Calculated properties

According to hybrid DFT (HSE06), TiTl₄O₄ (I4̄) has a net magnetic moment per formula unit of 0.00 μB.

According to r²SCAN+rVV10, LaCo2SiAs (I4mm) (remark: another spin order may be lower) has a magnetic moment per formula unit of 1.67 μB.

According to HLE17, RhIr₃Fe₂Ta₂ (Fmmm) (remark: another spin order may be lower) has a magnetic moment of 5.32 μB per formula unit.

According to DFT (r2SCAN), TlBiTe2 (R-3m) has a net magnetic moment per formula unit of 0.00 μB.

According to DFT (r2SCAN), Pt₃TiSc₂ (Cmmm) has a net moment per formula unit of 0.00 μB.

At the DFT (r2SCAN) level, Sn₃Mo₄Zr₈CaB₂₀ (P3̄m1) shows a net magnetic moment per formula unit of 0.00 μB.

At the r²SCAN+rVV10 level, BiCu(CO3)2 (P3121) shows a magnetic moment per formula unit of 0.00 μB.

According to DFT (r2SCAN), RhCo (P6₃/mmc) has a total magnetic moment of 2.77 μB/formula unit.

According to r²SCAN+rVV10, YTl₈NaTe₆ (I4/m) has a total spin moment of 0.00 μB per formula unit.

At the DFT (r2SCAN) level, ZrSiSb (Pnma) shows a net moment per formula unit of 0.00 μB.

At the DFT (r2SCAN) level, PuTe (Fm3̄m) (remark: other calculations of this phase find no net moment) shows a magnetic moment of 5.87 μB per formula unit.

According to DFT (r2SCAN), ZnK₄O₃ (Aea2) has a net magnetic moment per formula unit of 0.00 μB.

According to AM05, CeN (Fm-3m) has a net magnetic moment per formula unit of 0.00 μB.

According to DFT (r2SCAN), Co₂MnNa₂ (Immm) has a net magnetic moment of 0.00 μB per formula unit.

At the DFT (r2SCAN) level, YFe2Co3 (P6/mmm) shows a magnetic moment of 9.61 μB per formula unit.

At the r²SCAN+D4 level, Hg₃O₂ (Cc) shows a net magnetic moment of 0.00 μB/formula unit.